Computed values

r2SCAN+rVV10 gives Cs3InS3 [C2/m] a vib. free energy (50 K) of 21 meV/atom, a vib. free energy (100 K) of 12 meV/atom, a vib. free energy (200 K) of -18 meV/atom, a vib. free energy (298 K) of -60 meV/atom, a vib. free energy (600 K) of -232 meV/atom and a vib. free energy (1000 K) of -520 meV/atom.
r2SCAN predicts that GaLaMg [Pnma] has a CIE L* of 83, a CIELAB a* of -2, a CIE 1976 b* coordinate of -2 and a metric chroma C*ab of 2.